{"compound": "C2/m AlNbO4(001) on C2/m Sb2AsS2(20-1)", "method": "r2SCAN+rVV10", "work of interfacial separation [J m⁻²]": 0.40, "shortest nearest-neighbor distance across the interface [Å]": 3.01, "interfacial dipole energy [eV]": 0.04}
{"compound": "trigonal barium zincate", "space_group": "No. 152", "method": "Boltzmann equation in r2SCAN", "Wigner coherence term as a fraction of the total lattice thermal conductivity at 300 K (r2SCAN, Boltzmann transport) [%]": 9.33, "lattice thermal conductivity anisotropy κ_max/κ_min at 300 K (r2SCAN)": 1.15, "lattice thermal conductivity along the least conductive direction at 300 K (r2SCAN) [W/mK]": 2.74, "average frequency-normalised phonon broadening at 300 K at the r2SCAN level [%]": 3.2, "average lattice thermal conductivity at 300 K from the Boltzmann transport equation with r2SCAN [W/mK]": 2.88}
{"compound": "hexagonal Sc₃NiCu₂Al₃", "space_group": "No. 189", "method": "r²SCAN", "partial DOS of Sc 3d states at EF per eV and Sc atom": 0.75, "partial DOS of Ni 3d states at EF per eV and Ni atom": 0.34, "partial DOS of Cu 3d states at EF per eV and Cu atom": 0.085, "partial DOS of Al 3p states at EF per eV and Al atom": 0.40}
{"compound": "tetragonal K₂OsO₂Br₄", "space_group": "No. 139", "method": "r2SCAN+rVV10", "ab-plane hole mass [m₀]": 1.4}
{"compound": "monoclinic Bi₆MgO₇(PO₄)₂", "space_group": "No. 5", "method": "r2SCAN shifted to the HSE06 gap", "direct absorption onset at α = 1 μm⁻¹ [eV]": 4.47, "calculated optical absorption onset relative to Eg [eV]": 0.27, "direct absorption onset at α = 10 μm⁻¹ [eV]": 5.11, "absorption coefficient at 589 nm from direct transitions [per μm]": 0.00, "photovoltaic efficiency limit of a 0.5 μm film from direct optical transitions [%]": 0.0}
{"compound": "monoclinic antimony phosphate", "space_group": "No. 11", "system": "Sn incorporated on the Sb sublattice (SnSb)", "method": "r2SCAN+rVV10 with HSE06 band edges", "FWHM at 300 K of the luminescence from electron capture by a centre of charge 0 [eV]": 0.76}
{"compound": "In2(TeO3)3", "space_group": "Pnma", "method": "r²SCAN", "electron effective mass along [001] [m₀]": 1.5, "me* along a [m₀]": 4.5, "electron m* (∥ b) [m₀]": 4.9}
{"compound": "tetragonal barium selenate", "space_group": "No. 88", "method": "r²SCAN", "in-plane (ab) electron effective mass [m₀]": 0.57, "electron effective mass along [001] [m₀]": 0.48}
{"compound": "Ni3Sn-type lanthanum trialuminide", "method": "r²SCAN", "ωp [eV]": 3.47, "Fermi-surface rms average of vF [×10⁵ m/s]": 5.34, "figure of merit ρ0λ [×10⁻¹⁶ Ω m²]": 23.7, "smallest principal plasma frequency [eV]": 2.70, "maximum Drude plasma frequency [eV]": 4.64, "ρ0λ along the best axis [×10⁻¹⁶ Ω m²]": 13.5}
{"compound": "Cu3NiO6", "space_group": "Cmmm", "method": "r2SCAN+DMFT at 600 K with no U on the anions", "ratio of DMFT to DFT optical spectral weight up to 0.5 eV [%]": 91, "DMFT-calculated visible light transmission (VLT) through a 10 nm metal layer [%]": 36, "α_sol (flat surface, DMFT) [%]": 44, "α(5000 nm) from DMFT [per μm]": 31.9, "reflectance at a wavelength of 5000 nm from dynamical mean-field theory [%]": 89, "paramagnetic gap from the DMFT optics calculation [eV]": 0.0}
{"compound": "InGaO₃ II", "method": "optB88-vdW", "calculated widest band gap in the vicinity of the Fermi level [eV]": 1.492, "calculated energy separation between the highest filled and lowest empty states [eV]": 1.492, "observed": "InGaO3 (β-Ga2O3 type, C2/m): band gap = 3.3 eV (approximate)"}
{"compound": "tetragonal zinc thiogallate (100) deposited on orthorhombic bismuth vanadate (010)", "method": "r2SCAN+rVV10", "work of interfacial separation [J m⁻²]": 0.25, "shortest nearest-neighbor distance across the interface [Å]": 1.91, "interfacial dipole energy [eV]": 0.95}
{"compound": "PrIr2B2", "space_group": "Fddd", "method": "r²SCAN", "pressure coefficient of the highest-frequency mode [cm-1/GPa]": 6.6, "mode gamma of the highest-energy phonon": 1.66, "smallest Gruneisen parameter of phonon modes at 50 cm-1 and above": 0.59, "elastic bulk modulus [GPa]": 201}
{"compound": "CoGa2TeO8", "space_group": "Cmmm", "method": "r2SCAN+U", "electron m* (∥ b) [m₀]": 7.0, "me* along a [m₀]": 7.7}
{"compound": "TiSi2 on 6H-SiC(0001)", "method": "r²SCAN", "interfacial energy per unit area (γ_int) [J m⁻²]": 2.20}
{"compound": "tetragonal Ba₂CaTi₃O₉", "space_group": "No. 123", "method": "r2SCAN+rVV10", "average volume per atom [Å³ per atom]": 12.2}
{"compound": "Hf4GaAlC2", "space_group": "P-6m2", "method": "GGA-PBEsol", "shear modulus μ [GPa]": 110, "Young's modulus of elasticity [GPa]": 263}
{"compound": "tetragonal PrCo₂B₂C", "space_group": "No. 139", "method": "r²SCAN", "electron occupation of the 5d subshell per praseodymium atom": 2.0, "normalized first moment of the occupied Pr 5d projected density of states about EF [eV]": -3.29, "electron occupation of the 3d subshell per cobalt atom": 7.8, "normalized first moment of the occupied Co 3d projected density of states about EF [eV]": -1.95, "electron occupation of the 2p subshell per boron atom": 2.6, "normalized first moment of the occupied B 2p projected density of states about EF [eV]": -4.06}
{"compound": "tau-manganese aluminum", "space_group": "No. 123", "system": "single rhodium impurity atom", "method": "r²SCAN", "remark": "it replaces Mn", "solution enthalpy at the solid solubility limit [eV]": 0.49, "volume difference relative to the pure host [Å³ per solute atom]": 0.0, "μ_solute [μ_B]": 0.2}
{"compound": "K2NiF4-type barium orthostannate", "method": "r²SCAN", "fixed-lattice el-ph contribution to dE_g/dT at 300 K [meV/K]": -0.82, "electron-phonon zero-point renormalization of the band gap (fixed lattice) [meV]": -424, "phonon-induced band gap shift at 300 K (fixed lattice, including zero-point motion) [meV]": -557}
{"compound": "orthorhombic CaYFe₂O₆", "space_group": "No. 31", "method": "r2SCAN+U", "stiffness coefficient c44 [GPa]": 65.2, "stiffness coefficient c55 [GPa]": 90.4, "stiffness coefficient c66 [GPa]": 106}
{"compound": "monoclinic PIO₄", "space_group": "No. 15", "method": "r²SCAN", "Vzz(P) [×10²¹ V/m²]": 0.81, "ηQ(P)": 0.28, "Vzz(I) [×10²¹ V/m²]": -221, "ηQ(I)": 0.03, "absolute value of eQV_zz/h at the iodine nucleus [MHz]": 3676, "I NQR frequency ν_NQR (highest line) [MHz]": 1103}
{"compound": "orthorhombic Ni₂In", "space_group": "No. 63", "system": "uniaxial strain ∥ [100]: +3%", "method": "GGA-PBEsol", "reflectance (589 nm) [%]": 54.29, "refractive index n (λ = 589 nm)": 1.894, "optical extinction coefficient at a wavelength of 589 nm": 2.863, "refractive index n (λ = 193 nm)": 1.234, "optical extinction coefficient at a wavelength of 193 nm": 2.244}
{"compound": "triclinic Tc₂As₃P₅", "space_group": "No. 1", "system": "in the Mn₂As₃P₅ lattice", "method": "GGA-PBEsol", "lowest Γ-point phonon frequency excluding acoustic modes (imaginary reported as negative) [cm⁻¹]": 111.5}
{"compound": "orthorhombic La₃RhSn₂", "space_group": "No. 62", "method": "r²SCAN", "electron occupation of the 5d subshell per lanthanum atom": 2.0, "normalized first moment of the occupied La 5d projected density of states about EF [eV]": -1.86, "electron occupation of the 4f subshell per lanthanum atom": 0.2, "normalized first moment of the occupied La 4f projected density of states about EF [eV]": -1.39, "electron occupation of the 4d subshell per rhodium atom": 8.3, "normalized first moment of the occupied Rh 4d projected density of states about EF [eV]": -2.34}
{"compound": "triclinic C₂₆H₁₀F₂N₄Se₂", "space_group": "No. 2", "method": "r2SCAN+rVV10", "stiffness coefficient c44 [GPa]": 9.5, "stiffness coefficient c55 [GPa]": 6.2, "stiffness coefficient c66 [GPa]": 8.6, "stiffness coefficient c14 [GPa]": -0.3, "stiffness coefficient c15 [GPa]": 0.9, "stiffness coefficient c16 [GPa]": -2.2}
{"compound": "Ba3YScS6", "space_group": "R-3c", "system": "(12-32) surface, ending in YS (out of Y2S3) over S, from the bulk band edges", "method": "r2SCAN+rVV10", "surface ionization energy [eV]": 5.02}
{"compound": "Zn3Ag", "space_group": "Cmmm", "system": "on the lattice of Cd3Ag", "method": "GGA-PBEsol", "lowest Γ-point phonon frequency excluding acoustic modes (imaginary reported as negative) [cm⁻¹]": 25.73}
{"compound": "rhombohedral Pd₃Tl₂SeS", "space_group": "No. 160", "method": "LDA", "DOS near EF (about ±0.2 eV) [states/eV per atom]": 0.545}
{"compound": "tetragonal CaMn(SeO₄)₂", "space_group": "No. 119", "method": "r2SCAN+U", "n-type DOS effective mass [m₀]": 0.50, "conduction band effective density of states Nc at 300 K [cm⁻³]": 8.8e+18, "gap to the next-higher conduction band in the same spin channel [eV]": 1.15, "mh* [m₀]": 8.5, "valence-band density-of-states effective mass [m₀]": 14, "effective DOS Nv (T = 300 K) [cm⁻³]": 1.3e+21}
{"compound": "Cs5NpO5", "space_group": "C2/m", "method": "r2SCAN+U", "partial DOS of Np 6d states at EF per eV and Np atom": 0.00, "partial DOS of Np 5f states at EF per eV and Np atom": 0.004, "partial DOS of O 2p states at EF per eV and O atom": 0.003}
{"compound": "AgPtCuAl", "space_group": "Pmmm", "method": "vdW-DF-cx", "remark": "doubtful: the cell and its end members may not have kept one structure", "energy of mixing ΔE_mix (reference states: Pt₂CuAl and Ag₂CuAl, both in space group P4/mmm) [meV/atom]": 11.47}